{"formula": "C10H14N8NiO2", "sg": "C2/m", "xc": "r²SCAN+rVV10", "2p orbital population per N atom (occupied states)": 3.6, "occupied N 2p band centre relative to the VBM [eV]": -4.22, "1s orbital population per H atom (occupied states)": 0.7, "occupied H 1s band centre relative to the VBM [eV]": -5.60}
{"formula": "WInScO6", "sg": "P-31c, No. 163", "xc": "DFT-r2SCAN", "5d orbital population per W atom (occupied states)": 3.0, "occupied W 5d band centre relative to the VBM [eV]": -4.10, "2p orbital population per O atom (occupied states)": 4.9, "occupied O 2p band centre relative to the VBM [eV]": -2.16}
{"formula": "SnAl3Ga2Ca5", "sg": "P-6m2, No. 187", "xc": "DFT-r2SCAN", "4s orbital population per Ga atom (occupied states)": 1.4, "occupied Ga 4s band center relative to the Fermi level [eV]": -5.79, "4p orbital population per Ga atom (occupied states)": 3.0, "occupied Ga 4p band center relative to the Fermi level [eV]": -2.03, "3p orbital population per Al atom (occupied states)": 2.5, "occupied Al 3p band center relative to the Fermi level [eV]": -3.16}
{"formula": "WHoO4Br", "sg": "P-1, No. 2", "xc": "DFT-r2SCAN", "4p orbital population per Br atom (occupied states)": 5.5, "occupied Br 4p band centre relative to the VBM [eV]": -1.29}
{"formula": "C18H26N4O10S2", "sg": "P-1, No. 2", "xc": "r²SCAN+rVV10", "2p orbital population per C atom (occupied states)": 2.8, "occupied C 2p band centre relative to the VBM [eV]": -4.96, "1s orbital population per H atom (occupied states)": 0.6, "occupied H 1s band centre relative to the VBM [eV]": -6.42, "2p orbital population per O atom (occupied states)": 4.9, "occupied O 2p band centre relative to the VBM [eV]": -3.89}
{"formula": "C10H10Cd2N4O10", "sg": "P2_1/c, No. 14", "xc": "r²SCAN+rVV10", "4d orbital population per Cd atom (occupied states)": 10, "occupied Cd 4d band centre relative to the VBM [eV]": -6.40, "2p orbital population per C atom (occupied states)": 2.3, "occupied C 2p band centre relative to the VBM [eV]": -5.48, "2p orbital population per O atom (occupied states)": 4.8, "occupied O 2p band centre relative to the VBM [eV]": -3.63}
{"formula": "Ir3CoLa2P4", "sg": "P-4m2, No. 115", "xc": "DFT-r2SCAN", "5d orbital population per Ir atom (occupied states)": 7.9, "occupied Ir 5d band center relative to the Fermi level [eV]": -3.51, "3p orbital population per P atom (occupied states)": 3.5, "occupied P 3p band center relative to the Fermi level [eV]": -4.80}
{"formula": "Ir2RhTi4", "sg": "R-3m, No. 166", "xc": "DFT-r2SCAN", "3d orbital population per Ti atom (occupied states)": 2.8, "occupied Ti 3d band center relative to the Fermi level [eV]": -2.60, "4d orbital population per Rh atom (occupied states)": 8.3, "occupied Rh 4d band center relative to the Fermi level [eV]": -3.59, "5d orbital population per Ir atom (occupied states)": 7.9, "occupied Ir 5d band center relative to the Fermi level [eV]": -3.96}
{"formula": "Ni16MgCa2", "sg": "R3m, No. 160", "xc": "DFT-r2SCAN", "3d orbital population per Ni atom (occupied states)": 8.9, "occupied Ni 3d band center relative to the Fermi level [eV]": -2.07}
{"formula": "Sr2CmNbO6", "sg": "P2_1/c, No. 14", "xc": "DFT-r2SCAN", "2p orbital population per O atom (occupied states)": 5.0, "occupied O 2p band centre relative to the VBM [eV]": -2.74}
{"formula": "Au5Ag2Ca4", "sg": "P2/m, No. 10", "xc": "DFT-r2SCAN", "4d orbital population per Ag atom (occupied states)": 9.9, "occupied Ag 4d band center relative to the Fermi level [eV]": -5.18, "5d orbital population per Au atom (occupied states)": 9.8, "occupied Au 5d band center relative to the Fermi level [eV]": -4.64}
{"formula": "PuURb2Se6", "sg": "Fm-3m, No. 225", "xc": "r²SCAN+rVV10", "5f orbital population per Pu atom (occupied states)": 5.1, "occupied Pu 5f band center relative to the Fermi level [eV]": -1.71, "4p orbital population per Se atom (occupied states)": 4.4, "occupied Se 4p band center relative to the Fermi level [eV]": -2.20}
{"formula": "Ir4Ru4Ni", "sg": "I4/mmm, No. 139", "xc": "DFT-r2SCAN", "3d orbital population per Ni atom (occupied states)": 8.8, "occupied Ni 3d band center relative to the Fermi level [eV]": -2.00, "4d orbital population per Ru atom (occupied states)": 7.2, "occupied Ru 4d band center relative to the Fermi level [eV]": -3.41, "5d orbital population per Ir atom (occupied states)": 7.8, "occupied Ir 5d band center relative to the Fermi level [eV]": -3.88}
{"formula": "Os2ScK3O9", "sg": "P-3m1, No. 164", "xc": "DFT-r2SCAN", "2p orbital population per O atom (occupied states)": 4.9, "occupied O 2p band center relative to the Fermi level [eV]": -4.02}
{"formula": "Sc6C2Sb3", "sg": "I4/mmm, No. 139", "xc": "DFT-r2SCAN", "3d orbital population per Sc atom (occupied states)": 1.8, "2p orbital population per C atom (occupied states)": 3.5, "occupied C 2p band center relative to the Fermi level [eV]": -2.54, "5s orbital population per Sb atom (occupied states)": 1.6, "occupied Sb 5s band center relative to the Fermi level [eV]": -9.94, "5p orbital population per Sb atom (occupied states)": 4.1}
{"formula": "UTl2GeS4", "sg": "P2/m, No. 10", "xc": "r²SCAN+rVV10", "4s orbital population per Ge atom (occupied states)": 1.9, "occupied Ge 4s band centre relative to the VBM [eV]": -6.68, "4p orbital population per Ge atom (occupied states)": 1.7, "3p orbital population per S atom (occupied states)": 4.5, "occupied S 3p band centre relative to the VBM [eV]": -3.22}
{"formula": "FeCu4Se4", "sg": "I-42m, No. 121", "xc": "DFT-r2SCAN", "3d orbital population per Cu atom (occupied states)": 9.7, "occupied Cu 3d band center relative to the Fermi level [eV]": -2.45, "3d orbital population per Fe atom (occupied states)": 6.4, "occupied Fe 3d band center relative to the Fermi level [eV]": -3.76, "4p orbital population per Se atom (occupied states)": 4.8, "occupied Se 4p band center relative to the Fermi level [eV]": -3.76}
{"formula": "C6H4AgN5", "sg": "P-1, No. 2", "xc": "r²SCAN+rVV10", "1s orbital population per H atom (occupied states)": 0.7, "occupied H 1s band centre relative to the VBM [eV]": -6.35}
{"formula": "SrCo3C4O12", "sg": "R3, No. 146", "xc": "r²SCAN+U", "3d orbital population per Co atom (occupied states)": 7.2, "occupied Co 3d band centre relative to the VBM [eV]": -2.43, "2p orbital population per C atom (occupied states)": 1.4, "occupied C 2p band centre relative to the VBM [eV]": -6.71, "2p orbital population per O atom (occupied states)": 4.9, "occupied O 2p band centre relative to the VBM [eV]": -3.87}
{"formula": "U2TlCs3Te6", "sg": "C2/m, No. 12", "xc": "r²SCAN+rVV10", "5f orbital population per U atom (occupied states)": 2.9, "occupied U 5f band center relative to the Fermi level [eV]": -0.75, "5s orbital population per Te atom (occupied states)": 1.7, "occupied Te 5s band center relative to the Fermi level [eV]": -10.52, "5p orbital population per Te atom (occupied states)": 4.6, "occupied Te 5p band center relative to the Fermi level [eV]": -1.97}
{"formula": "KFe3S2O14H6", "sg": "R-3m, No. 166", "xc": "r²SCAN+U", "3p orbital population per S atom (occupied states)": 1.2, "occupied S 3p band centre relative to the VBM [eV]": -6.90, "2p orbital population per O atom (occupied states)": 5.0, "occupied O 2p band centre relative to the VBM [eV]": -3.57}
{"formula": "BaHTe", "sg": "R3m, No. 160", "xc": "r²SCAN+rVV10", "5p orbital population per Te atom (occupied states)": 5.4, "occupied Te 5p band centre relative to the VBM [eV]": -0.96}
{"formula": "C17H15NO5", "sg": "P-1", "xc": "r²SCAN+rVV10", "2p orbital population per C atom (occupied states)": 2.7, "occupied C 2p band centre relative to the VBM [eV]": -5.30, "1s orbital population per H atom (occupied states)": 0.7, "occupied H 1s band centre relative to the VBM [eV]": -5.91, "2p orbital population per O atom (occupied states)": 4.3, "occupied O 2p band centre relative to the VBM [eV]": -4.36}
{"formula": "ScNaRbF5", "sg": "C2/c, No. 15", "xc": "DFT-r2SCAN", "4p orbital population per Rb atom (occupied states)": 6.0, "occupied Rb 4p band centre relative to the VBM [eV]": -6.51, "3d orbital population per Sc atom (occupied states)": 1.0, "occupied Sc 3d band centre relative to the VBM [eV]": -1.71, "2p orbital population per F atom (occupied states)": 5.7, "occupied F 2p band centre relative to the VBM [eV]": -0.95}
{"formula": "Au2RuLa3", "sg": "Cmmm, No. 65", "xc": "DFT-r2SCAN", "5d orbital population per Au atom (occupied states)": 9.6, "occupied Au 5d band center relative to the Fermi level [eV]": -4.97}
{"formula": "Zn2PdMg2", "sg": "C2/c, No. 15", "xc": "DFT-r2SCAN", "4d orbital population per Pd atom (occupied states)": 9.6, "occupied Pd 4d band center relative to the Fermi level [eV]": -3.32, "3d orbital population per Zn atom (occupied states)": 10, "occupied Zn 3d band center relative to the Fermi level [eV]": -7.59}
{"formula": "In2Rh4CrMg", "sg": "P4/mmm, No. 123", "xc": "DFT-r2SCAN", "5p orbital population per In atom (occupied states)": 2.3, "occupied In 5p band center relative to the Fermi level [eV]": -3.53}
{"formula": "Ga2Ru2BaC", "sg": "P4/mmm, No. 123", "xc": "DFT-r2SCAN", "4p orbital population per Ga atom (occupied states)": 2.2, "occupied Ga 4p band center relative to the Fermi level [eV]": -2.84, "2p orbital population per C atom (occupied states)": 3.1, "occupied C 2p band center relative to the Fermi level [eV]": -4.61}
{"formula": "Zn3GaO4", "sg": "I-42m", "xc": "DFT-r2SCAN", "3d orbital population per Zn atom (occupied states)": 9.9, "occupied Zn 3d band center relative to the Fermi level [eV]": -8.45, "4s orbital population per Ga atom (occupied states)": 0.6, "occupied Ga 4s band center relative to the Fermi level [eV]": -8.56, "4p orbital population per Ga atom (occupied states)": 0.9, "occupied Ga 4p band center relative to the Fermi level [eV]": -7.88}
{"formula": "Ir9La2Sr", "sg": "R-3m, No. 166", "xc": "DFT-r2SCAN", "5d orbital population per La atom (occupied states)": 2.3, "occupied La 5d band center relative to the Fermi level [eV]": -2.80, "4f orbital population per La atom (occupied states)": 0.2, "occupied La 4f band center relative to the Fermi level [eV]": -1.79, "5d orbital population per Ir atom (occupied states)": 7.9, "occupied Ir 5d band center relative to the Fermi level [eV]": -2.91}
{"formula": "C15H17ClN2O", "sg": "P-1, No. 2", "xc": "r²SCAN+rVV10", "2p orbital population per C atom (occupied states)": 2.8, "occupied C 2p band centre relative to the VBM [eV]": -5.59, "1s orbital population per H atom (occupied states)": 0.6, "occupied H 1s band centre relative to the VBM [eV]": -6.40, "2p orbital population per O atom (occupied states)": 5.0, "occupied O 2p band centre relative to the VBM [eV]": -4.67}
{"formula": "FrBH4", "sg": "F-43m, No. 216", "xc": "DFT-r2SCAN", "2p orbital population per B atom (occupied states)": 2.9, "occupied B 2p band centre relative to the VBM [eV]": -0.29, "1s orbital population per H atom (occupied states)": 1.0, "occupied H 1s band centre relative to the VBM [eV]": -1.54}